Simulation summary

AgCo (R$\bar{3}$m), no spin | HSE06 hybrid DFT (remark: doubtful: it includes the strain energy of another functional's geometry) | total energy with respect to the ferromagnetically initialised solution 1698 meV per Co atom